| crystal | space group | system | functional | remark | result |
|---|---|---|---|---|---|
| DyZnAl | P63/mmc | - | r²SCAN | - | bulk modulus 77 GPa |
| double perovskite Cs2AgSbBr6 | Fm-3m | - | AM05 | doubtful: it includes the strain energy of another functional's geometry | formation energy -1.12 eV per atom |
| In₃Nb₁₂Si | Pmmm, No. 47 | - | r²SCAN | - | interband ε2 (0.5 eV) 118; interband ε2 (0.75 eV) 59; interband ε2 (1 eV) 33; interband ε2 (1.25 eV) 33; interband ε2 (1.5 eV) 31; interband ε2 (2 eV) 26 |
| L21 InCu₂La | - | - | r²SCAN | - | mean linear thermal expansion at 300 K 22.0 ppm/K; fully quasi harmonic thermal expansion at 300 K 29.0 ppm/K; electrons part of thermal expansion 0.1 ppm/K; mean Gruneisen parameter at 300 K 2.55; thermal pressure at 300 K 5.2 MPa/K; zero point swelling 0.40 % of volume |
| amorphous Zn63Sn29Al8 oxide | - | - | r2SCAN with HSE06's shift | a learned potential made the glass | refractive index at 633 nm 2.020 |
| VLaN₂ | C2, No. 5 | - | r²SCAN | - | elastic constant (C46) 2.2 GPa |
| Mg2Cd6S3Se5 | Cm | Au substituting for Mg (site 1 of 2), 1 in 4 | MS-B86bl | doubtful: the moment doesn't fit the electron count, so bands are partly filled on this k-mesh | net spin moment of the cell 0.797 μB; largest spin moment on one atom 0.200 μB |
| BaNi2Cd | R-3m | - | r²SCAN | - | formation energy -0.03 eV per atom |
| Ga₈Zn₁₆Ag₇TlS₃₂ | I4̄2m, No. 121 | - | r2SCANh | - | volume 20.8 Å³ per atom |
| AlPrH₆ | R3̄m, No. 166 | conduction electrons | r2SCAN + SOC | - | Seebeck coefficient at 600 K (doping 1e+18 per cm³) -564 μV/K; Seebeck coefficient at 600 K (doping 1e+19 per cm³) -372 μV/K; Seebeck coefficient at 600 K (doping 1e+20 per cm³) -210 μV/K; Seebeck coefficient at 600 K (doping 1e+21 per cm³) -85 μV/K |
| Co2Si | Pnma | interstitial B | r²SCAN | - | binding energy of one added B atom -1.30 eV; volume that one added B atom takes up 8.8 Å³; change of the cell's net moment with one B atom added -1.11 μB |
| Sc₄AsP₂S | P2/m, No. 10 | - | r²SCAN | - | permittivity at 633 nm (ε1) 8.4; permittivity at 633 nm (ε2) 8.2 |
| corundum-type Nb₂Mg₄O₉ | - | interstitial Mg (Mgᵢ) | r2SCAN with HSE06 band edges | further charges may be stable | emission width at 300 K (hole capture at charge +1) 0.43 eV |
| Au₆PdCd | I4/mmm, No. 139 | at 2 GPa | rVV10 | doubtful | density of states within about 0.2 eV of the Fermi level 0.326 states/eV per atom |
| Zr2TiNi4Sb4 | Pm | - | r²SCAN | - | formation energy -0.56 eV per atom |
| AgCu2TaS4 | P-42m | - | r²SCAN | - | rms displacement along one axis at 0 K (Ag) 0.052 Å; rms displacement along one axis at 0 K (Cu) 0.052 Å; rms displacement along one axis at 0 K (Ta) 0.031 Å; rms displacement along one axis at 0 K (S) 0.051 Å |